First-principles data

compound  space group  method  remark  formation energy [eV atom⁻¹]  lab value
rubidium hexachlorostannate  Fm-3m  r2SCAN+rVV10  -  -1.83  formation enthalpy = -1529 kJ/mol (single crystal, 298 K)
Hf3VN  Cmcm  BEEF-vdW  doubtful: it includes the strain energy of another functional's geometry  -0.61  -
TiV2Ta3Ge3  Amm2  r²SCAN  -  -0.44  -
PtRuCu2Al6  P3m1  MACE-MPA-0 (machine-learned potential)  -  -0.53  -
DyWB4  Pbam  r²SCAN  -  -0.65  -
YSc4InN6  P3m1  PET-OMAD-S (machine-learned potential)  -  -1.65  -
Ti2Re  I4/mmm  r²SCAN  -  -0.32  -
ordered ZnSe0.5S0.5  I-42d  r2SCAN+rVV10  -  -0.90  -